Computed values

Crystal & Functional & Remark & Result \\
\hline
AlP(110) covered by Si$_3$Ge(112) [diamond structure (110)] & r²SCAN+rVV10 with dielectric-dependent hybrid r²SCAN band edges & not checked against measurements & VBM of Si$_3$Ge relative to AlP 1.55 eV; CBM of Si$_3$Ge relative to AlP -0.20 eV \\
Ta$_2$O$_5$(110) covered by SrTiO$_3$(100) & r²SCAN+rVV10 with HSE06 band edges & - & VBM of SrTiO$_3$ relative to Ta$_2$O$_5$ 0.30 eV; CBM of SrTiO$_3$ relative to Ta$_2$O$_5$ -1.05 eV \\
TiO$_2$(101) (P4$_2$/mnm) covered by Ba$_3$P$_2$O$_8$(0001) & r²SCAN+rVV10 with HSE06 band edges & - & VBM of Ba$_3$P$_2$O$_8$ relative to TiO$_2$ 2.08 eV; CBM of Ba$_3$P$_2$O$_8$ relative to TiO$_2$ 5.77 eV \\
CaSb$_2$O$_6$(10-12) covered by Si(100) & r²SCAN+rVV10 with HSE06 band edges & - & VBM of Si relative to CaSb$_2$O$_6$ 4.35 eV; CBM of Si relative to CaSb$_2$O$_6$ 0.67 eV \\